Compound & Symmetry & System & Functional & Remark & Result \\
\hline
Sr$_2$Bi$_2$O$_7$ & Imma, orthorhombic & positive charge carriers (holes) & r²SCAN + SOC & The undoped crystal's own electrons and holes change the coefficient by 10 μV/K or more up to 10¹⁸ per cm³ at 600 K and up to 10¹⁹ at 900 K, and the second set's often at heavier doping and lower temperature too. Those values, of which some even have their sign reversed, hang on the gap, and on giving electrons and holes the same relaxation time. r2SCAN usually makes a gap too narrow. HSE06 gives these bands a gap of 1.71 eV & thermopower S with 1e+18 carriers/cm³ at 900 K -312 uV/K; thermopower S with 1e+19 carriers/cm³ at 900 K 450 uV/K; thermopower S with 1e+20 carriers/cm³ at 900 K 400 uV/K; thermopower S with 1e+21 carriers/cm³ at 900 K 206 uV/K \\
cubic NaClO$_3$ & - & n-type conduction & r²SCAN + SOC & The electrons are so heavy that they may hop rather than move in bands, which the calculation assumes & thermopower S with 1e+18 carriers/cm³ at 900 K -887 uV/K; thermopower S with 1e+19 carriers/cm³ at 900 K -688 uV/K; thermopower S with 1e+20 carriers/cm³ at 900 K -490 uV/K; thermopower S with 1e+21 carriers/cm³ at 900 K -291 uV/K \\
ZrSnO4 & I41/a & holes & r²SCAN + SOC & - & thermopower S with 1e+18 carriers/cm³ at 900 K 912 uV/K; thermopower S with 1e+19 carriers/cm³ at 900 K 713 uV/K; thermopower S with 1e+20 carriers/cm³ at 900 K 515 uV/K; thermopower S with 1e+21 carriers/cm³ at 900 K 318 uV/K \\
SrB$_2$O$_4$ & Pbcn, orthorhombic & positive charge carriers (holes) & r²SCAN + SOC & - & thermopower S with 1e+18 carriers/cm³ at 900 K 824 uV/K; thermopower S with 1e+19 carriers/cm³ at 900 K 626 uV/K; thermopower S with 1e+20 carriers/cm³ at 900 K 427 uV/K; thermopower S with 1e+21 carriers/cm³ at 900 K 231 uV/K \\
YCuSnSeS$_2$ & Cmcm, orthorhombic & n-type conduction & HSE06 + SOC & - & thermopower S with 1e+18 carriers/cm³ at 900 K -677 uV/K; thermopower S with 1e+19 carriers/cm³ at 900 K -479 uV/K; thermopower S with 1e+20 carriers/cm³ at 900 K -282 uV/K; thermopower S with 1e+21 carriers/cm³ at 900 K -107 uV/K \\
Cd(C$_4$H$_3$N$_2$Cl)$_2$(SCN)$_2$ & P$\bar{1}$, triclinic & positive charge carriers (holes) & r²SCAN + SOC & The holes are so heavy that they may hop rather than move in bands, which the calculation assumes & thermopower S with 1e+18 carriers/cm³ at 900 K 782 uV/K; thermopower S with 1e+19 carriers/cm³ at 900 K 584 uV/K; thermopower S with 1e+20 carriers/cm³ at 900 K 385 uV/K; thermopower S with 1e+21 carriers/cm³ at 900 K 183 uV/K \\
BaNbO$_2$N & P4mm, tetragonal & n-type conduction & HSE06 + SOC & - & thermopower S with 1e+18 carriers/cm³ at 900 K -639 uV/K; thermopower S with 1e+19 carriers/cm³ at 900 K -442 uV/K; thermopower S with 1e+20 carriers/cm³ at 900 K -247 uV/K; thermopower S with 1e+21 carriers/cm³ at 900 K -73 uV/K \\
Na3AlF6 & Immm & electrons & HSE06 + SOC & - & thermopower S with 1e+18 carriers/cm³ at 900 K -568 uV/K; thermopower S with 1e+19 carriers/cm³ at 900 K -371 uV/K; thermopower S with 1e+20 carriers/cm³ at 900 K -184 uV/K \\
ScF$_3$ & P6/mmm, hexagonal & positive charge carriers (holes) & r²SCAN + SOC & - & thermopower S with 1e+18 carriers/cm³ at 900 K 870 uV/K; thermopower S with 1e+19 carriers/cm³ at 900 K 672 uV/K; thermopower S with 1e+20 carriers/cm³ at 900 K 474 uV/K; thermopower S with 1e+21 carriers/cm³ at 900 K 276 uV/K \\
Al4Sb3As & P-43m & holes & HSE06 + SOC & - & thermopower S with 1e+18 carriers/cm³ at 900 K 606 uV/K; thermopower S with 1e+19 carriers/cm³ at 900 K 410 uV/K; thermopower S with 1e+20 carriers/cm³ at 900 K 224 uV/K; thermopower S with 1e+21 carriers/cm³ at 900 K 94 uV/K \\
Sr$_2$Ca$_2$As$_2$O & I4/mmm, tetragonal & positive charge carriers (holes) & HSE06 + SOC & - & thermopower S with 1e+18 carriers/cm³ at 900 K 648 uV/K; thermopower S with 1e+19 carriers/cm³ at 900 K 450 uV/K; thermopower S with 1e+20 carriers/cm³ at 900 K 258 uV/K; thermopower S with 1e+21 carriers/cm³ at 900 K 105 uV/K \\
Ba$_3$Al$_2$P$_4$ & Pnma, orthorhombic & positive charge carriers (holes) & HSE06 + SOC & - & thermopower S with 1e+18 carriers/cm³ at 900 K 716 uV/K; thermopower S with 1e+19 carriers/cm³ at 900 K 517 uV/K; thermopower S with 1e+20 carriers/cm³ at 900 K 320 uV/K; thermopower S with 1e+21 carriers/cm³ at 900 K 129 uV/K \\